Calculated properties

| Compound | Space group | Method | Energy difference ΔE relative to the diamond-type (A4) structure [meV per atom] |
|---|---|---|---|
| beta-Sn | I41/amd | GFN1-xTB (tight binding) | -642.4 |
| 2H-silicon | - | DFT (r2SCAN) | 12.98 |